DFT results

[r²SCAN+SOC] Y4Te3Se4 [C2/m]: 900 K conductivity-to-relaxation-time ratio (undoped) = 0.0013 ×10¹⁸ per Ω m s